Calculated properties

Compound & Symmetry & System & Functional & Remark & Cleavage energy E$_{cl}$ [J m⁻²] \\
\hline
alpha-SnO & P4/nmm & sheet, 3 layers & r2SCAN+D3(BJ) & - & 0.5 \\
TiSnPtS$_6$ & Cm & 2D sheet, layer count 2 & r2SCAN+rVV10 & - & 0.3 \\
V2SnPt2Se10 & Cm & sheet, 1 layer & rVV10 & - & 0.5 \\
ZrSe$_2$ (zirconium diselenide) & P6$_3$mc & 2D sheet, 1 layer thick & DFT (LDA) & - & 0.2 \\
NbS$_2$F$_2$ & P-1 & 2D sheet, layer count 2 & r2SCAN+D3(BJ) & - & 0.3 \\
Li$_2$PdBr$_6$ & P-31m & 2D sheet, 1 layer thick & HSE06+D3 & - & 0.1 \\
ScHCl & R-3m & sheet, 3 layers & r2SCAN+D3(BJ) & - & 0.3 \\
HfZrSe$_3$Te & C2/m & 2D sheet, 1 layer thick & rVV10 & doubtful: differences from other cells or methods may come from unequal k-meshes, smearings or other settings & 0.4 \\
CaC$_{12}$ & P6/mmm & 2D sheet, layer count 3 & vdW-DF-C09 & - & 0.7 \\
Ni$_5$GeS$_2$ & I4/mmm & 2D sheet, layer count 2 & r2SCAN+rVV10 & - & 0.5 \\
WSSe & Pnnm & 2D sheet, 1 layer thick & r2SCAN+D3(BJ) & - & 0.5 \\
Cu$_2$Te (copper(I) telluride) & Cmcm & 2D sheet, layer count 2 & r2SCAN+rVV10 & - & 0.7 \\
LaH$_2$I & R-3m & 2D sheet, layer count 2 & HSE06+D3 & - & 0.2 \\
Sn$_3$S$_2$Se$_4$ & C2/m & 2D sheet, 1 layer thick & DFT (LDA) & - & 0.2 \\
Li$_2$TeCl$_6$ & P-31m & 2D sheet, 1 layer thick & HSE06+D3 & - & 0.1 \\
CoSe (cobalt(II) selenide) & R-3m & 2D sheet, 1 layer thick & DFT (LDA) & - & 0.2 \\
Hf$_3$S$_3$Se$_2$Te & R3 & 2D sheet, layer count 2 & HSE06+D3 & - & 0.2 \\
GeSbTe$_3$ & R3m & 2D sheet, layer count 2 & rVV10 & - & 0.5 \\
InS (indium monosulfide) & R-3m & 2D sheet, layer count 3 & HSE06+D3 & - & 0.2 \\
W$_4$MoS$_7$Se$_3$ & Cm & 2D sheet, 1 layer thick & r2SCAN+D3(BJ) & - & 0.4 \\
RaGa2Br6 & R3 & sheet, 4 layers & r2SCAN+D3(BJ)+SOC & - & 0.2 \\
GeAs$_2$Te$_4$ & R-3m & 2D sheet, layer count 2 & r2SCAN+rVV10 & - & 0.3 \\
InSbSSe$_2$ & P3m1 & 2D sheet, layer count 2 & r2SCAN+D3(BJ) & - & 0.4 \\
ThSe$_2$Cl$_2$ & C2/m & 2D sheet, 1 layer thick & PET-MAD-S 1.6+D3(BJ) (machine-learned potential) & - & 0.2 \\
WMo2Se3Te3 & Cm & sheet, 1 layer & r2SCAN+D3(BJ) & - & 0.4 \\